First-principles data

According to r²SCAN, Mn2 Pd3 Sb1 (P-3m1, no. 164) has a formation energy relative to the convex hull of 48 meV atom⁻¹, an E_coh per atom of 4.01 eV/atom, a density of states at the Fermi level of 0.37 per eV per atom, a γ_bare of 5.22 mJ/(mol K²), a mass density of 9.46 g cm⁻³ and a heat of formation with spin-orbit effects included of -0.451 eV/atom.

According to r2SCAN+rVV10, Br8 Na6 Tl1 (Fm-3m, no. 225) has a formation energy relative to the convex hull of 32 meV atom⁻¹, an E_coh per atom of 2.95 eV/atom, a density of states at the Fermi level of 0.11 per eV per atom, a γ_bare of 3.9 mJ/(mol K²), a mass density of 3.96 g cm⁻³ and a heat of formation with spin-orbit effects included of -1.541 eV/atom.

According to r²SCAN, Cu1 La3 N3 (P4/mmm, no. 123) has a formation energy relative to the convex hull of 28 meV atom⁻¹, an E_coh per atom of 5.58 eV/atom, a density of states at the Fermi level of 0.20 per eV per atom, a γ_bare of 3.29 mJ/(mol K²) and a mass density of 6.99 g cm⁻³.

At the r²SCAN level, Hf7 Pt3 (P63mc, no. 186) shows a formation energy relative to the convex hull of 33 meV atom⁻¹, an E_coh per atom of 6.89 eV/atom, a density of states at the Fermi level of 0.90 per eV per atom, a γ_bare of 21.3 mJ/(mol K²), a mass density of 14.49 g cm⁻³ and a heat of formation with spin-orbit effects included of -0.738 eV/atom.

According to r²SCAN, AgIrVO6 (P-31c) has a formation energy relative to the convex hull of 102 meV atom⁻¹, an E_coh per atom of 4.77 eV/atom, a density of states at the Fermi level of 0.21 per eV per atom, a γ_bare of 4.50 mJ/(mol K²), a mass density of 7.09 g cm⁻³ and a heat of formation with spin-orbit effects included of -1.260 eV/atom.

At the r²SCAN level, Mg3Ag3Ga8 (Immm) shows a formation energy relative to the convex hull of 21 meV atom⁻¹, an E_coh per atom of 2.69 eV/atom, a density of states at the Fermi level of 0.20 per eV per atom, a γ_bare of 6.7 mJ/(mol K²) and a mass density of 6.28 g cm⁻³.

At the r²SCAN level, La3 O16 Sr1 V4 (P-4m2, no. 115) shows a formation energy relative to the convex hull of 65 meV atom⁻¹, an E_coh per atom of 6.33 eV/atom, a density of states at the Fermi level of 0.39 per eV per atom, a γ_bare of 22.1 mJ/(mol K²) and a mass density of 4.35 g cm⁻³.

At the r²SCAN level, Al1 Mg8 Pd2 (C2/m, no. 12) shows a formation energy relative to the convex hull of 120 meV atom⁻¹, an E_coh per atom of 2.55 eV/atom, a density of states at the Fermi level of 0.33 per eV per atom, a γ_bare of 8.5 mJ/(mol K²) and a mass density of 3.18 g cm⁻³.

According to r²SCAN, ScCoC2 (Amm2) has a formation energy relative to the convex hull of 2 meV atom⁻¹, an E_coh per atom of 6.35 eV/atom, a density of states at the Fermi level of 0.36 per eV per atom, a γ_bare of 3.44 mJ/(mol K²) and a mass density of 5.10 g cm⁻³.

At the r²SCAN level, La3Mg2In (Cmmm) shows a formation energy relative to the convex hull of 19 meV atom⁻¹, an E_coh per atom of 3.24 eV/atom, a density of states at the Fermi level of 1.04 per eV per atom, a γ_bare of 14.76 mJ/(mol K²) and a mass density of 5.12 g cm⁻³.

At the r²SCAN level, Gd2 Ge2 O1 Sr2 (I4/mmm, no. 139) shows a formation energy relative to the convex hull of 0.0 meV atom⁻¹, an E_coh per atom of 4.68 eV/atom, a density of states at the Fermi level of 0.10 per eV per atom, a γ_bare of 1.68 mJ/(mol K²) and a mass density of 5.92 g cm⁻³.

According to r²SCAN, LiY4ZnAl2 (R-3m) has a formation energy relative to the convex hull of 0.0 meV atom⁻¹, an E_coh per atom of 3.70 eV/atom, a density of states at the Fermi level of 0.74 per eV per atom, a γ_bare of 13.92 mJ/(mol K²) and a mass density of 4.20 g cm⁻³.

At the r²SCAN level, Co6 Ge1 La12 (Im-3, no. 204) shows a formation energy relative to the convex hull of 93 meV atom⁻¹, an E_coh per atom of 4.26 eV/atom, a density of states at the Fermi level of 0.64 per eV per atom, a γ_bare of 28.9 mJ/(mol K²) and a mass density of 6.71 g cm⁻³.

According to r²SCAN, Ca2 Ga2 Ge1 Rh5 (P4/mbm, no. 127) has a formation energy relative to the convex hull of 63 meV atom⁻¹, an E_coh per atom of 4.74 eV/atom, a density of states at the Fermi level of 0.24 per eV per atom, a γ_bare of 5.8 mJ/(mol K²) and a mass density of 8.24 g cm⁻³.

According to r²SCAN, Al7 Au2 Ca3 (R-3m, no. 166) has a formation energy relative to the convex hull of 41 meV atom⁻¹, an E_coh per atom of 3.67 eV/atom, a density of states at the Fermi level of 0.38 per eV per atom, a γ_bare of 10.8 mJ/(mol K²), a mass density of 4.85 g cm⁻³ and a heat of formation with spin-orbit effects included of -0.491 eV/atom.

According to r²SCAN, Al1 Ba1 Mg1 (I4/mmm, no. 139) has a formation energy relative to the convex hull of 48 meV atom⁻¹, an E_coh per atom of 2.61 eV/atom, a density of states at the Fermi level of 0.59 per eV per atom, a γ_bare of 4.17 mJ/(mol K²) and a mass density of 3.26 g cm⁻³.